- NbMoSi2C4 [P3m1]: PBEsol+DMFT γ_el 8.448 mJ/(mol K²)
- W3VSi2C6 [P3m1]: PBEsol+DMFT γ_el 22.85 mJ/(mol K²)
- Ti3TaCoAl5 [P4mm], (110) surface, 4.0 Å film: PBEsol+DMFT γ_el 72.41 mJ/(mol K²)
- ZrNiSi [I4/mmm], (001) surface, 12.9 Å film: PBEsol+DMFT γ_el 2.283 mJ/(mol K²)
- NiIr5 [P-6m2]: PBEsol+DMFT γ_el 17.322 mJ/(mol K²)
- Pt5Ni [Cmmm]: PBEsol+DMFT γ_el 30.390 mJ/(mol K²)
- IrCoGa2 [P4/mmm], (110) surface, 8.3 Å film: PBEsol+DMFT γ_el 10.080 mJ/(mol K²)
- TiIrPdCu [F-43m], (110) surface, 4.3 Å film: PBEsol+DMFT γ_el 5.756 mJ/(mol K²)
- VO [P-62m]: PBEsol+DMFT γ_el 13.870 mJ/(mol K²)
- Au3CoIn2 [P3m1]: PBEsol+DMFT γ_el 34.680 mJ/(mol K²)
- TaRhCoCu [F-43m]: PBEsol+DMFT γ_el 3.536 mJ/(mol K²)
- CoAuSn4 [P4/mmm]: PBEsol+DMFT γ_el 7.680 mJ/(mol K²)